First-principles data

Compound  Space group  Case  Theory  Remark  Result  measured
BaPt2GaSi  P4/nmm  -  r2SCAN meta-GGA  -  calculated band gap with spin-orbit coupling 0.00 eV  -
Fr2Cd2Te3  C2/m  -  r²SCAN+rVV10  -  calculated band gap 1.2 eV  -
bcc Mo  -  -  vdW-DF2  -  bulk modulus 226 GPa  bulk modulus 272.5 GPa (300 K)
Sc4BiPTe2  P2/m  -  r2SCAN meta-GGA  -  calculated band gap with spin-orbit coupling 0.00 eV  -
ZrCoAs  Pnma  -  r2SCAN meta-GGA  The state that began with all its spins parallel has lost its moments, and lies 2.0 meV per spin above this order in r2SCAN, which is far less than parallel spins do in the model. So its spins don't follow the model, and none of these values can be relied on  Curie Weiss temperature -65 K  -
Hf4CrC5  I4/m  -  r2SCAN meta-GGA  -  formation energy -0.8 eV per atom  -
β-Si3N4  -  zinc interstitial, under the most favorable growth conditions for the defect  r²SCAN with HSE06 band edges  -  formation energy with Fermi level at valence band top (charge +2) -1.26 eV; formation energy with Fermi level at valence band top (charge +1) 1.19 eV; formation energy with Fermi level at valence band top (charge 0) 4.22 eV; formation energy with Fermi level at valence band top (charge -1) 9.89 eV; formation energy with Fermi level at valence band top (charge -2) 15.20 eV; formation energy with Fermi level at valence band top (charge -3) 21.34 eV  -
Tl2MoBr6  I4/m  -  r²SCAN+U+rVV10  -  hole mass (in the ab plane) 1.3 m_e; hole mass (along c) 2.3 m_e  -
Cu2ZnSiTeSe3  Cm  at 300 K  r2SCAN meta-GGA  -  lattice thermal conductivity 5.3 W/(m K); isotopically pure lattice thermal conductivity 5.3 W/(m K); lattice thermal conductivity in 100 nm grains 2.4 W/(m K); lattice thermal diffusivity 3.1 mm²/s; isochoric heat capacity 1.73 MJ/(m³ K); heat capacity weighted anharmonic linewidth percent of frequency 2.1  -
Ce2BiN  P4/nmm  -  r²SCAN+rVV10  -  nearest neighbours (Ce–N) 2.24 Å; nearest neighbours (Ce–Bi) 3.34 Å  -
RbNa2AgO2  Pnnm  -  DFT (PBEsol)  -  volume 19 Å³ per atom  -
Ag2CuMgCl6  P1  -  r2SCAN meta-GGA  -  hole mass (at 13° from [1−1−1]) 6.8 m_e; hole mass (at 26° from the normal to the ab plane) 9.4 m_e; hole mass (at 26° from [110]) 17 m_e  -
Ba4Y2Cu5PdO14  Pmmm  -  r²SCAN+U  -  mean Bader basin volume (Ba) 22.1 Å³; mean Bader basin volume (Y) 11.9 Å³; mean Bader basin volume (Cu) 10.2 Å³; mean Bader basin volume (Pd) 17.2 Å³; mean Bader basin volume (O) 12.3 Å³  -
RbPuSe4  P4/nbm  -  HSE06 hybrid DFT  -  calculated least direct gap 1.83 eV  -
BaSrSn3  Cmcm  -  r2SCAN meta-GGA  -  permittivity at 633 nm (ε1) 2.0; permittivity at 633 nm (ε2) 12  -
beta1-Ni3Si  -  -  rev-vdW-DF2  -  bulk modulus 221 GPa  -